First-principles data

Q: What does LDA give for TaTi2Sb (P4/mmm, tetragonal)?
A: The cell volume (Z = 1) is 68.50 Å³ and the volume per atom is 17.13 Å³.

Q: What does r²SCAN+rVV10 give for Sn6SiO8 (P6_3mc, hexagonal)?
A: The cell volume is 536.4 Å³ and the number of atoms in the cell is 30.